Computed values

Calculations on Ba3 P4 (Fdd2) with diffusion Monte Carlo on cohesion (with LDA's fixed nodes, against r2SCAN) yield a DMC correction to the cohesive energy of -0.14 eV per atom.
With r2SCAN0, we obtain for InGaSSe (R3m) (+1.6% biaxial strain in the (0001) plane) a calculated E<sub>g</sub> of 2.12 eV.
With r2SCAN+U, we obtain for Bi1 Cu2 O6 Ru1 (C2/c) a Ru 4d electron count per atom (filled states) of 5.5, a VBM-referenced center of mass of the occupied Ru 4d partial DOS of -4.44 eV, an O 2p electron count per atom (filled states) of 5.0 and a VBM-referenced center of mass of the occupied O 2p partial DOS of -3.58 eV.
With r2SCAN, we obtain for Al4 Au3 Cu1 Y2 (P-4m2) an interband contribution to ε<sub>2</sub> at 0.5 eV of 62, an interband contribution to ε<sub>2</sub> at 0.75 eV of 39, an interband contribution to ε<sub>2</sub> at 1 eV of 23, an interband contribution to ε<sub>2</sub> at 1.25 eV of 20, an interband contribution to ε<sub>2</sub> at 1.5 eV of 17 and an interband contribution to ε<sub>2</sub> at 2 eV of 8.1.
Calculations on Be on the Al site (BeAl) (site 1 of 4) in Al4 As4 Ga1 N1 (Cm) (3.57% Be doping) with r2SCAN+D3(BJ)-ATM yield a calculated widest gap in the density of states around E<sub>F</sub> of 0.864 eV and a calculated HOMO-LUMO gap of 0.000 eV.
Calculations on conduction electrons in F5 H4 K1 (I4<sub>1</sub>/a) with HSE06 with spin–orbit coupling yield a maximum power factor per unit relaxation time (PF/τ) at 300 K of 3.3 ×10¹⁰ W/(m K² s), a maximum power factor per unit relaxation time (PF/τ) at 600 K of 9.4 ×10¹⁰ W/(m K² s) and a maximum power factor per unit relaxation time (PF/τ) at 900 K of 17 ×10¹⁰ W/(m K² s).
Calculations on C3 Ta2 V1 (P4/mmm) with PBEsol yield a N(E) within ~0.4 eV of E<sub>F</sub> of 0.437 states/eV per atom, a G<sub>H</sub> of 223.2 GPa, a VRH Young's modulus of 546.6 GPa, an elastic modulus C<sub>11</sub> of 622.8 GPa, an elastic modulus C<sub>12</sub> of 250.3 GPa and an elastic modulus C<sub>13</sub> of 130.0 GPa.
Calculations on Ga1 Ir2 La1 P1 (P4/nmm) with r2SCAN yield an average Bader charge of La of 1.61 e, an average Bader charge of Ir of -0.88 e, an average Bader charge of Ga of 0.35 e and an average Bader charge of P of -0.19 e.
With HSE06, we obtain for Ce on the In site (CeIn) in O<sub>0.5714</sub>In<sub>0.1429</sub>Ga<sub>0.1429</sub>Zn<sub>0.1429</sub> glass (remark: this method failed its lab check; a learned potential made the glass) a std. dev. of the +1/0 charge transition level (above VBM, over sites) of 0.24 eV.
With HSE06, we obtain for Cs2RbCo(CN)6 (P21/c) a calculated E<sub>g</sub> of 6.93 eV.
With r2SCAN, we obtain for Cu1 Mg1 Se4 Zn2 (I-42m) a distance between the nearest copper and selenium atoms of 2.40 angstrom, a distance between the nearest zinc and selenium atoms of 2.45 angstrom and a distance between the nearest magnesium and selenium atoms of 2.56 angstrom.
Calculations on Ruddlesden–Popper SrTb<sub>2</sub>Fe<sub>2</sub>O<sub>7</sub> with r2SCAN+U yield a largest sphere-integrated spin magnetic moment (4f moments omitted) of 3.87 Bohr magnetons, a splitting between spin-up and spin-down bands averaged over the top 1 eV of filled states of 0.005 eV, a splitting between spin-up and spin-down bands averaged over the bottom 1 eV of empty states of 0.002 eV and an energy by which the best altermagnetic configuration is favored over the best non-altermagnetic one of 0.0 meV per magnetic atom.
Calculations on conduction electrons in Al1 S4 Ta1 (P2/m) with r2SCAN with spin–orbit coupling (remark: The undoped crystal's own electrons and holes change the coefficient by 10 μV/K or more up to 10¹⁸ per cm³ at 300 K, up to 10¹⁹ at 600 K and up to 10²⁰ at 900 K, and the second set's often at heavier doping and lower temperature too. Those values hang on the gap, and on giving electrons and holes the same relaxation time. r2SCAN usually makes a gap too narrow. HSE06 gives these bands a gap of 0.55 eV) yield a maximum power factor per unit relaxation time (PF/τ) at 300 K of 14 ×10¹⁰ W/(m K² s), a maximum power factor per unit relaxation time (PF/τ) at 600 K of 29 ×10¹⁰ W/(m K² s) and a maximum power factor per unit relaxation time (PF/τ) at 900 K of 43 ×10¹⁰ W/(m K² s).
Calculations on a tetragonal MgF<sub>2</sub>(100)/rock-salt MgO(100) stack with r2SCAN+rVV10 yield a work of separation of 0.93 J/m2, a smallest cross-interface atomic separation of 1.98 angstrom and an interfacial dipole shift of 0.44 eV.
With r2SCAN, we obtain for Al1 Cu2 Se4 Zn1 (I-42m) a Zn quadrupolar coupling constant C<sub>Q</sub> (absolute value) of 1.46 MHz, a position of the highest-frequency peak in the zinc NQR spectrum of 0.437 MHz, a principal EFG component V<sub>zz</sub> at the Al site of -0.13 ×10²¹ V/m², an Al quadrupolar asymmetry parameter η<sub>Q</sub> of 0.00, an Al quadrupolar coupling constant C<sub>Q</sub> (absolute value) of 0.478 MHz and a position of the highest-frequency peak in the aluminum NQR spectrum of 0.143 MHz.
With r2SCAN, we obtain for S3 Se4 Si1 Y8 (R-3m) a principal EFG component V<sub>zz</sub> at the Si site of -0.05 ×10²¹ V/m², a Si quadrupolar asymmetry parameter η<sub>Q</sub> of 0.00, a principal EFG component V<sub>zz</sub> at the S site of -0.91 ×10²¹ V/m², a S quadrupolar asymmetry parameter η<sub>Q</sub> of 0.35, a S quadrupolar coupling constant C<sub>Q</sub> (absolute value) of 1.53 MHz and a position of the highest-frequency peak in the sulfur NQR spectrum of 0.779 MHz.
Calculations on holes in CaGe3S4 (Cmcm) with HSE06 with spin–orbit coupling yield a maximum power factor divided by relaxation time at 600 K with a Seebeck coefficient magnitude of at least 100 μV/K of 6.1 ×10¹⁰ W/(m K² s) and a maximum power factor divided by relaxation time at 900 K with a Seebeck coefficient magnitude of at least 100 μV/K of 13 ×10¹⁰ W/(m K² s).
With r2SCAN, we obtain for Fe3 Ir1 Ni4 (C2/m) a distance between the nearest iron and nickel atoms of 2.49 angstrom, a closest Fe–Fe contact distance of 2.52 angstrom and a distance between the nearest nickel and iridium atoms of 2.54 angstrom.
With r2SCAN, we obtain for Co substituting for Ni in NiAl3 (Pmmm) (1 in 8) a cell parameter a of 2.788 angstrom, a lattice constant b of 3.635 angstrom, a c lattice constant of 5.406 angstrom, a ⟨d<sub>NN</sub>⟩ (dopant site, 12-fold coordination) of 2.652 angstrom and a relative change in volume per atom of -0.408 %.
Calculations on La6Bi2Sb3Se (C2/m) with r2SCAN+rVV10 yield a La 5d partial density of states at the Fermi level per eV per La atom of 0.34, a La 4f partial density of states at the Fermi level per eV per La atom of 0.047, a Bi 6s partial density of states at the Fermi level per eV per Bi atom of 0.001, a Bi 6p partial density of states at the Fermi level per eV per Bi atom of 0.070, a Sb 5s partial density of states at the Fermi level per eV per Sb atom of 0.001 and a Sb 5p partial density of states at the Fermi level per eV per Sb atom of 0.058.
With r2SCAN, we obtain for CaRuP (P4/nmm) an interband contribution to ε<sub>2</sub> at 0.5 eV of 12, an interband contribution to ε<sub>2</sub> at 0.75 eV of 7.6, an interband contribution to ε<sub>2</sub> at 1 eV of 15, an interband contribution to ε<sub>2</sub> at 1.25 eV of 26, an interband contribution to ε<sub>2</sub> at 1.5 eV of 16 and an interband contribution to ε<sub>2</sub> at 2 eV of 14.
Calculations on conduction electrons in Cu<sub>3</sub>PO<sub>4</sub> (copper(I) phosphate) (P-3m1) with r2SCAN with spin–orbit coupling (remark: The undoped crystal's own electrons and holes change the coefficient by 10 μV/K or more up to 10¹⁸ per cm³ at 600 K and up to 10¹⁹ at 900 K, and the second set's often at heavier doping and lower temperature too. Those values hang on the gap, and on giving electrons and holes the same relaxation time. r2SCAN usually makes a gap too narrow. HSE06 gives these bands a gap of 1.96 eV) yield a thermopower S with 1e+18 carriers/cm³ at 300 K of -532 μV/K, a thermopower S with 1e+19 carriers/cm³ at 300 K of -336 μV/K, a thermopower S with 1e+20 carriers/cm³ at 300 K of -159 μV/K and a thermopower S with 1e+21 carriers/cm³ at 300 K of -34 μV/K.
With r2SCAN, we obtain for C1 Sb3 Zr5 (P6<sub>3</sub>/mcm) a superconducting energy gap of 0.77 meV, a relative spread of the superconducting gap of 50 %, a London penetration depth λ<sub>L</sub> of 120 nm, a coherence length ξ of 38 nm, a renormalized Sommerfeld coefficient γ<sub>0</sub>(1 + λ<sub>ep</sub>) of 24 mJ/(K² mol of formula units) and a total DOS at the Fermi level (both spins) of 0.66 per eV per atom.
Calculations on Sc3 Te4 (C2/m) with r2SCAN+rVV10 yield a formation energy per atom of -1.45 eV per atom.